Simulation summary

Q: What does r2SCAN meta-GGA give for amorphous Co-Fe-B-C (30 at.% Fe, 28 at.% B and 5 at.% C, balance Co) (remark: a learned potential made the glass)?
A: The density is 7.54 g/cm³.